NaAg₃HfS₄ (sodium silver hafnium sulfide) (space group Ima2) was studied in DFT (LDA) (remark: doubtful: it includes the strain energy of another functional's geometry), where its energy relative to the ordered P4̄3m structure equals 97.45 meV per atom.